Simulation summary

Compound	Space group	Functional	Result
ScRuGe2	Pbam	DFT-r2SCAN	unit-cell volume (Z = 12) 783.4 Å³
CdZnSSe	P3m1	Stillinger-Weber (force field)	unit-cell volume (4 atoms) 95.30 Å³
Ba3Lu2O5Te	P4/mmm	BEEF-vdW	unit-cell volume (Z = 1) 231.9 Å³; volume per atom 21.08 Å³
titanium monohydride	F-43m	r²SCAN+rVV10	unit-cell volume (Z = 4) 80.16 Å³
CdZn6Al	P-6m2	DFT-r2SCAN	unit-cell volume 125.4 Å³; number of atoms in the cell 8
LiNbIrAl	F-43m	r²SCAN+rVV10	unit-cell volume (Z = 4) 229.9 Å³
rock-salt magnesium sulphide	Fm-3m	DFT-PBE	unit-cell volume (Z = 4) 142.6 Å³; volume per atom 17.83 Å³
MoCu2Ag	P4/mmm	DFT-r2SCAN	unit-cell volume 55.75 Å³; number of formula units Z 1; volume per atom 13.94 Å³
Ba3MgMn6Cu2As6Te2	Imm2	DFT-r2SCAN	unit-cell volume 952.8 Å³; number of formula units Z 2; volume per atom 23.82 Å³
Rb2PdTe2	Immm	r²SCAN+rVV10	unit-cell volume (Z = 2) 346.7 Å³
RhAsTe	Pmn21	DFT (LDA)	unit-cell volume (Z = 2) 119.7 Å³; volume per atom 19.94 Å³
NbCu3	Pm-3m	optB88-vdW	unit-cell volume (4 atoms) 55.06 Å³
cubic perovskite thallium manganese trichloride	-	DFT-PBEsol	unit-cell volume (Z = 1) 118.5 Å³
RbSbO3	Pm-3m	DFT-PBEsol	unit-cell volume 65.85 Å³; number of formula units Z 1
Y2TiAlN4	P-42m	DFT-PBEsol	unit-cell volume (8 atoms) 113.6 Å³
MgCu2-type SrAl2	Fd-3m	PET-OMAD-S (machine-learned potential)	unit-cell volume (Z = 8) 549.8 Å³